Computed values

According to rev-vdW-DF2, β-Hg has a conventional cell volume of 53.47 Å³ and a number of atoms in the cell of 2. According to PBE, CoAgInSb (space group Pmn2₁) has a conventional cell volume of 162.9 Å³ and a number of atoms in the cell of 8. According to PBEsol, GaAlBN₃ (space group P3m1) has a conventional cell volume of 55.55 Å³, a number of atoms in the cell of 6 and a volume per atom of 9.258 Å³. At the PBEsol level, B1 PbSe shows a conventional cell volume (8 atoms) of 226.7 Å³. According to PBE, Pb4Sn2Sb2O13 (space group Imm2) has a conventional cell volume (Z = 2) of 615.4 Å³. According to PBE+D3(BJ), Al2Ga4Se3S3 (space group Cm) has a conventional cell volume (24 atoms) of 550.8 Å³. At the PBEsol level, hcp Pd (space group P6₃/mmc) shows a conventional cell volume of 29.20 Å³ and a number of atoms in the cell of 2. According to SevenNet-l3i5 (machine-learned potential), Ba2SrScO6 (space group Fm-3m) has a conventional cell volume (Z = 4) of 703.7 Å³. At the r2SCAN+rVV10 level, In₄As₃P (space group Cm) shows a conventional cell volume (16 atoms) of 438.9 Å³. According to PBEsol+D3(BJ), wurtzite InP (space group P6₃mc) has a conventional cell volume of 100.6 Å³ and a number of atoms in the cell of 4. At the HSE06 level, B₂C (space group P4/mmm) shows a conventional cell volume (6 atoms) of 60.66 Å³ and a volume per atom of 10.11 Å³. At the PBE+D3(BJ) level, HfZrVN₃ (space group P3m1) (remark: doubtful) shows a conventional cell volume of 63.86 Å³ and a number of atoms in the cell of 6. At the SevenNet-0+D3(BJ) (machine-learned potential) level, MgZnCl₄ (space group C2/m) shows a conventional cell volume of 263.2 Å³ and a number of formula units Z of 2. According to SevenNet-0 (machine-learned potential), Tl₃OI (space group Pm3̄m) has a conventional cell volume of 144.6 Å³ and a number of atoms in the cell of 5. According to r2SCAN, monoclinic BaBiO₃ (space group C2/m) has a conventional cell volume of 332.3 Å³ and a number of formula units Z of 4. At the MACE-MPA-0 (machine-learned potential) level, VAl₂F₄ (space group I4/mmm) shows a conventional cell volume (Z = 2) of 253.2 Å³ and a volume per atom of 18.08 Å³.